{"compound": "SrCa3", "space_group": "Pm-3m", "method": "PET-OMAD-S (machine-learned potential)", "direction-averaged CLTE at room temperature [ppm/K]": 22.42, "heat-capacity-weighted average of the mode Grüneisen parameters at room temperature": 1.140, "constant-pressure heat capacity at room temperature [J/(mol K)]": 99.92, "entropy (298.15 K) [J/(mol K)]": 178.92}
{"compound": "AgCuAl2", "space_group": "P-6m2", "method": "PBEsol", "entropy (298.15 K) [J/(mol K)]": 133.40}
{"compound": "Tl2TeSe4", "space_group": "Pmn21", "method": "a learned potential, quasi-harmonic to first order, at constant pressure, on a structure that the potential relaxed and DFT didn't", "MLIP-predicted specific heat at constant pressure at room temperature [J/(mol K)]": 176.4}
{"compound": "Ba2BiScO6", "space_group": "Fm-3m", "method": "r2SCAN, harmonic", "r2SCAN first phonon gap ω_top/ω_bottom (no gap = 1)": 1.19, "phonon zero-point energy computed with the r2SCAN functional [meV atom⁻¹]": 51.4, "DFT (r2SCAN) vibrational entropy at T = 298 K [J/(mol K)]": 256, "r2SCAN octahedral tilt mode frequency (negative if imaginary) [cm⁻¹]": 35}